Calculated properties

## TaCuNi (P63/mmc, no. 194)
LAK results
unit cell volume: 83.77 Å³
number of formula units Z: 2

## LuMoO4Cl (P-1, no. 2)
hybrid DFT (HSE06) results
conventional cell volume: 236.9 Å³
number of atoms in the cell: 14
volume per atom: 16.92 Å³